- monoclinic Cs2NpSe6Tb2 in C2/m: r2SCAN+rVV10 μ_net without 4f moments 0.00 μB per formula unit
- hexagonal CaNi4Sn2Y in P-6m2: r2SCAN meta-GGA formation enthalpy -0.4 eV atom⁻¹
- CaLaIrCu in P3m1: DFT (PBEsol) minimum optical phonon frequency ω_min at the Γ point (imaginary modes negative) 72.45 1/cm, phonon resistivity ρ_ph perpendicular to c at T = 300 K 64.31 μΩ-cm, phonon contribution to the c-axis resistivity at 300 K 13.10 μΩ-cm, electron-phonon coupling strength λ 0.359, mean free path of electrons at 300 K 6.417 nm
- Cs2Rb2CdP2 in R-3m: PET-MAD-S 1.6 (machine-learned potential) minimum optical phonon frequency ω_min at the Γ point (imaginary modes negative) 32.08 1/cm, mean phonon thermal conductivity κ_ph at a temperature of 300 K 0.635 W/mK, κ_L (⊥ c, 300 K) 0.689 W/mK, κ_L along the c axis at 300 K 0.527 W/mK, average κ_L at 300 K (isotopically pure) 0.636 W/mK